Simulation summary

Formula & Space group & System & Functional & Result \\
\hline
ordered Sn$_{0.6}$Si$_{0.4}$ & Imm2 & +1% uniaxial strain along [010] & r2SCAN & minimum optical phonon frequency ω$_{min}$ at the Γ point (imaginary modes negative) 39.86 1/cm \\
CaFeNiSi2 & I-4m2 & -2% biaxial strain in the (001) plane & WC & V/N 14.4 A^3/atom \\
TcCs$_2$F$_6$ & P$\bar{3}$m1 & at 300 K & r2SCAN & κ$_{ph}$ 1.0 W m-1 K-1; monoisotopic lattice thermal conductivity 1.0 W m-1 K-1; lattice thermal conductivity κ$_L$ for 100 nm grains 0.93 W m-1 K-1; lattice thermal diffusivity α$_L$ 0.53 mm²/s; isochoric heat capacity Cv 1.92 MJ/(m³ K); anharmonic phonon linewidth as a percentage of phonon frequency (weighted by heat capacity) 7.5 \\
TaAuS$_3$ & Pnma & - & r2SCAN & average QTAIM atomic volume of Au 22.0 Å³; average QTAIM atomic volume of Ta 12.0 Å³; average QTAIM atomic volume of S 24.6 Å³ \\
InSnSbS & R3m & - & r²SCAN+rVV10 & 11 component of the elastic stiffness tensor in Voigt notation 78.7 GPa; 12 component of the elastic stiffness tensor in Voigt notation 51.0 GPa; 13 component of the elastic stiffness tensor in Voigt notation 15.7 GPa; 33 component of the elastic stiffness tensor in Voigt notation 50.3 GPa; 44 component of the elastic stiffness tensor in Voigt notation 22.7 GPa; 14 component of the elastic stiffness tensor in Voigt notation -10.2 GPa \\
Fe$_3$OF$_5$ & C2/m & at 600 K & r²SCAN+U & a-axis lattice thermal conductivity of a single 100 nm grain 3.1 W m-1 K-1; κ$_L$ ∥ b (within one 100 nm grain) 2.7 W m-1 K-1; intragrain lattice thermal conductivity along c for a grain size of 100 nm 3.0 W m-1 K-1 \\
Fe$_5$TmP$_3$ & Pnma & - & r2SCAN & ⟨q$_{Bader}$⟩(Tm) 1.63 e; ⟨q$_{Bader}$⟩(Fe) 0.41 e; ⟨q$_{Bader}$⟩(P) -1.23 e \\
SnCuLa$_2$ & P2$_1$/m & - & r2SCAN & bulk modulus K 52 GPa \\